DFT results

Crystal  Symmetry  Functional  Density of states at the Fermi energy [per eV per atom]
Sc5BTe4  I4/m  DFT (r2SCAN)  0.34
UPdSi  Pnma  DFT (r2SCAN)  0.75